DFT results

Crystal, Symmetry, Theory, Result
hexagonal Au₅Zn, P6̄2m, PET-OMat-S (machine-learned potential), cell volume V (Z = 1) 105.1 Å³
monoclinic Sc₆BeP, P2₁/m, DFT-r2SCAN, cell volume 334.7 Å³; number of atoms in the cell 16
cubic ZnSc₂S₄, Fd3̄m, r2SCANh, conventional cell volume (56 atoms) 1154 Å³; volume per atom 20.61 Å³
Heusler LiAg2Sn, Fm-3m, DFT-PBEsol, volume of the conventional unit cell (16 atoms) 280.8 Å³
AgCuHgSiSe4, I-4, DFT-r2SCAN, volume of the conventional unit cell 385.0 Å³; number of formula units Z 2
Sn5C3, P-43m, BLYP, conventional cell volume 183.0 Å³; number of formula units Z 1; volume per atom 22.88 Å³
orthorhombic GdPoI, Pmmn, r2SCAN+rVV10, volume of the conventional unit cell 240.6 Å³; number of formula units Z 2
orthorhombic Cu₂ZnSnS₄ (CZTS), Pmc2₁, DFT-PBEsol, conventional cell volume 311.8 Å³; number of atoms in the cell 16